DFT results

r²SCAN gives orthorhombic La$_2$Ti$_2$O$_7$ [Cmc2$_1$] a unit-cell volume of 558.4 Å³ and a number of atoms in the cell of 44. GGA-PBEsol predicts that monoclinic Ba1 C2 Mg1 N4 [P2/m] has a unit-cell volume (Z = 1) of 117.2 Å³ and a volume per atom of 14.65 Å³. rVV10 predicts that monoclinic Pt4 S3 Te1 [Pm] has a unit-cell volume of 170.8 Å³ and a number of formula units Z of 1. vdW-DF-cx gives CaMgSiO$_4$ olivine a unit-cell volume (Z = 4) of 341.6 Å³ and a volume per atom of 12.20 Å³. MACE-MPA-0 (machine-learned potential) gives monoclinic Al1 Ga1 Se3 [Cm] a unit-cell volume (20 atoms) of 462.3 Å³ and a volume per atom of 23.12 Å³. PBEsol+D3 gives BiOF [R-3m] a unit-cell volume (hexagonal axes) of 275.5 Å³, a number of formula units Z of 6 and a volume per atom of 15.31 Å³. r²SCAN predicts that orthorhombic Na2 Pt4 Sb3 [Cmce] has a unit-cell volume of 733.7 Å³ and a number of formula units Z of 4. MACE-MPA-0 (machine-learned potential) gives CoPt5 [P4/mmm] a unit-cell volume (Z = 1) of 90.12 Å³ and a volume per atom of 15.02 Å³. GGA-PBE gives cubic CsSnI$_3$ [Pm$\bar{3}$m] a unit-cell volume of 250.8 Å³ and a number of formula units Z of 1. PET-OMat-S (machine-learned potential) predicts that HfW4VN6 [P3m1] (remark: not the ground state) has a unit-cell volume (12 atoms) of 123.3 Å³. PET-MAD-S 1.6 (machine-learned potential) gives rhombohedral Ag1 F6 Pt1 [R$\bar{3}$] a unit-cell volume (hexagonal axes) of 328.4 Å³, a number of atoms in the cell of 24 and a volume per atom of 13.68 Å³. r2SCAN+rVV10 gives triclinic Cl8 H2 Nb1 Rb1 [P$\bar{1}$] a unit-cell volume (Z = 1) of 309.6 Å³. GGA-PBEsol predicts that cubic Ca3 Ge1 N1 [Pm$\bar{3}$m] has a unit-cell volume (5 atoms) of 108.0 Å³. HSE gives TaRh2Al5 [I4/mmm] a unit-cell volume (Z = 2) of 234.1 Å³. PET-OMat-S (machine-learned potential) predicts that orthorhombic Al1 Hf2 K1 O6 [Amm2] has a unit-cell volume of 284.3 Å³ and a number of formula units Z of 2. GGA-PBE predicts that monoclinic Ba1 Cs1 Sb1 Se4 [P2$_1$/m] has a unit-cell volume of 548.9 Å³ and a number of atoms in the cell of 14. r2SCAN+rVV10 predicts that trigonal Ca2 Cd1 Cl9 Cs3 [P$\bar{3}$m1] has a unit-cell volume (15 atoms) of 450.6 Å³. GGA-PBEsol predicts that wurtzite CdS [P63mc] has a unit-cell volume of 99.27 Å³ and a number of formula units Z of 2. r²SCAN predicts that orthorhombic C1 Mo2 [Pbcn] has a unit-cell volume (12 atoms) of 148.9 Å³. DFT-LDA gives rhombohedral Au1 I1 In1 N1 [R3m] a unit-cell volume (hexagonal axes, 12 atoms) of 245.1 Å³ and a volume per atom of 20.42 Å³. r²SCAN predicts that monoclinic Hg1 O3 Ti1 [P2$_1$/c] has a unit-cell volume (20 atoms) of 274.4 Å³. r²SCAN predicts that monoclinic Ga2 S1 Zr4 [C2/m] has a unit-cell volume of 273.0 Å³ and a number of formula units Z of 2. DFT-LDA predicts that trigonal Ag2 Au1 In1 [P3m1] has a unit-cell volume of 70.60 Å³ and a number of atoms in the cell of 4. r²SCAN predicts that MoAl [Pmma] has a unit-cell volume (4 atoms) of 60.61 Å³ and a volume per atom of 15.15 Å³. r2SCAN+rVV10 gives SrGaInS4 [P4/nbm] a unit-cell volume of 339.8 Å³, a number of formula units Z of 2 and a volume per atom of 24.27 Å³. vdW-DF-C09 gives cubic Ca1 Pb3 Se4 [Pm$\bar{3}$m] a unit-cell volume (8 atoms) of 226.3 Å³ and a volume per atom of 28.29 Å³. PET-OMat-S+D3(BJ) (machine-learned potential) predicts that triclinic Al1 As2 Ga1 In2 Sb2 [P1] has a unit-cell volume (8 atoms) of 227.9 Å³ and a volume per atom of 28.49 Å³. revPBE gives C15 GdFe2 [Fd-3m] a unit-cell volume (24 atoms) of 404.4 Å³. r²SCAN gives Ni13Ga2 [P-1] a unit-cell volume (Z = 1) of 162.6 Å³ and a volume per atom of 10.84 Å³. r2SCAN+rVV10 gives orthorhombic Cl3 Pb1 Rb1 [Cmcm] a unit-cell volume of 620.4 Å³ and a number of atoms in the cell of 20. PET-OMat-S (machine-learned potential) predicts that monoclinic Ag1 I1 Te1 [C2/m] has a unit-cell volume (Z = 4) of 414.3 Å³. r²SCAN predicts that cubic O1 Rb6 Te2 [Fm$\bar{3}$m] has a unit-cell volume (36 atoms) of 1365 Å³.